Simulation summary

| Crystal | Symmetry | Functional | Magnetic anisotropy field [T] | Magnetic hardness parameter | Bound on the energy product [kJ/m³] | Spin magnetisation [T] |
|---|---|---|---|---|---|---|
| ZrCo5 | P6/mmm, hexagonal | r2SCAN + SOC | 5.9 | 1.63 | 250 | 1.12 |